Computed values

* C₄Cr₃Tc₂(01-12) surface [R3m], without spin polarization: DFT-r2SCAN surface formation energy 3.25 J/m2
* FeSi-type osmium monosilicide(201) surface [P2₁3]: DFT-r2SCAN surface formation energy 2.42 J/m2
* Ge₅₃Pb(311) surface [F-43m]: DFT-r2SCAN (remark: may be polar) surface formation energy 1.23 J/m2
* MgHfTaN3 [P-6m2], (10-13) surface: DFT-r2SCAN surface formation energy 1.98 J/m2
* NaSSeY(11-20) surface [R3m], film thickness 4.0 Å: DFT-r2SCAN surface formation energy 0.68 J/m2
* α-elemental tantalum(310) surface: DFT-r2SCAN surface formation energy 2.75 J/m2; vs observed: Ta (Im-3m): mean surface energy 2.5 J/m² (solid at melting point)
* GeNaNbO₅(10-1) surface [P2₁/c]: r²SCAN+rVV10 surface formation energy 1.14 J/m2
* CaIn₂Ni(130) surface [Cmcm], without spin polarization: r²SCAN+rVV10 surface formation energy 1.04 J/m2
* B₆Co₁₂Nd(12-32) surface [R-3m]: DFT-r2SCAN surface formation energy 2.51 J/m2
* IrRh₄Zr(112) surface [P4/mmm]: DFT-r2SCAN surface formation energy 2.45 J/m2
* RuGaAl [I4mm], (001) surface: DFT-r2SCAN surface formation energy 1.65 J/m2
* NbNi6Al [P63/mmc], (10-10) surface, no spin: DFT-r2SCAN surface formation energy 2.40 J/m2
* ordered In₀.₅Al₀.₅Br₂(101) surface [Pnna]: DFT-r2SCAN surface formation energy 0.06 J/m2
* Bi₆O₁₂Ru(01-1) surface [P-1]: DFT-r2SCAN surface formation energy 0.31 J/m2
* Cs3SbS3 [P213], (110) surface: r²SCAN+rVV10 surface formation energy 0.27 J/m2
* AlO₆Sc₃(21-31) surface [R-3]: DFT-PBEsol surface formation energy 1.42 J/m2
* ordered Ba₀.₇₅Ca₀.₂₅O(010) surface [Amm2], terminated by a half layer of Ba over O: DFT-r2SCAN surface formation energy 0.51 J/m2
* Ga₃Pt₁₂Sb(112) surface [P4/mmm]: DFT-r2SCAN surface formation energy 1.58 J/m2
* NaIrS2 [P-3m1], (10-10) surface, 6.3 Å film: HSEsol (remark: doubtful: it includes the strain energy of another functional's geometry) surface formation energy 1.04 J/m2
* RaO [Fm-3m], (110) surface, 16.0 Å film: SCAN+rVV10 (remark: doubtful: it includes the strain energy of another functional's geometry) surface formation energy 0.77 J/m2
* Ag₂HgS₄Si(210) surface [Pna2₁]: DFT-r2SCAN surface formation energy 0.22 J/m2
* Cu₆NbTaTe₈(100) surface [P-4m2]: r²SCAN+rVV10 surface formation energy 0.71 J/m2
* Cu₇Hf₆Zn₁₆(100) surface [Fm-3m]: r²SCAN+rVV10 surface formation energy 1.92 J/m2
* tetraarsenic triselenide(012) surface [Pnma]: r²SCAN+rVV10 (remark: perhaps lowered by a distortion) surface formation energy 0.17 J/m2
* LaZnSi [P-6m2], (11-20) surface, 4.2 Å film: DFT-PBEsol surface formation energy 1.35 J/m2
* NbSc₂(001) surface [C2/m], terminated by Sc over ScNb: DFT-r2SCAN surface formation energy 1.69 J/m2
* Aurivillius-phase barium bismuth tantalate(105) surface [I4/mmm]: DFT-r2SCAN (remark: may be polar) surface formation energy 1.27 J/m2
* As₂Cd₃GeS₂(001) surface [P-4m2]: DFT-r2SCAN surface formation energy 0.57 J/m2
* AlCsTe₂(100) surface [I4/mcm], film thickness 4.5 Å: DFT-r2SCAN surface formation energy 0.20 J/m2
* P₈Sn₃Zn₆(110) surface [P-4m2]: DFT-r2SCAN surface formation energy 0.76 J/m2
* LuO₉Ta₃(10-1) surface [P2₁/m], terminated by Lu over 2 O: DFT-r2SCAN surface formation energy 1.22 J/m2
* ErGa₃(110) surface [Pm-3m]: DFT-r2SCAN surface formation energy 1.00 J/m2